Computed values

GeTi2O6 (space group C222, No. 21) | PBEsol | unit-cell volume (Z = 2) 341.3 Å³
Cu2CdSnSeTe3 (space group P1, No. 1) | PBEsol | conventional cell volume 447.3 Å³ | number of formula units Z 2